Computed values

ErPdZn [No. 189]
functional: PBE
remark: 4f moments left out
net magnetic moment: 0.00 μB per formula unit

Nb4VBeZn2 [No. 140]
functional: r2SCAN
magnetic moment: 0.00 μB/formula unit

TlInSe2 [No. 119]
functional: r2SCAN+rVV10
net moment: 0.00 μB/formula unit

TiSi [No. 194]
functional: r2SCAN
magnetic moment: 0.00 μB/formula unit

Co2WMoO8 [C2/m]
functional: PBE+U
remark: another spin order may be lower
magnetic moment: 6.0 μB per formula unit

VSeS [No. 6]
functional: BEEF-vdW
remark: another spin order may be lower
magnetic moment: 0.76 μB per formula unit

Ni5SbTe2 [No. 139]
functional: PBEsol
net moment per formula unit: 0.00 μB

Mn2ZnAs2 [No. 164]
functional: r2SCAN+rVV10
remark: in its own antiferromagnetic order
magnetic moment: 0.00 μB/formula unit